First-principles data

At the r2SCAN level, CoRuRh$_2$ [P4/mmm, No. 123] shows a mean Bader charge (Co) of 0.36 e, a mean Bader charge (Ru) of 0.17 e and a mean Bader charge (Rh) of -0.26 e.
At the HSE06 level, Nd3Ti3O8Se2 [P21/m] (remark: 4f moments left out) shows a sizes of the largest moments within atomic spheres (Ti) of 0.64 μB.
According to r2SCAN, LaNiCuAl$_5$ [Imm2, No. 44] has a colour CIELAB (L*) of 82, a colour CIELAB (a*) of -1, a colour CIELAB (b*) of 2 and a colour CIELAB (C*) of 2.
At the r2SCAN+U level, Cu$_5$Cr$_2$O$_2$(PO$_4$)$_4$ [C2, No. 5] shows an energy above hull of 0.0 meV/atom and a density of 4.35 g/cm³.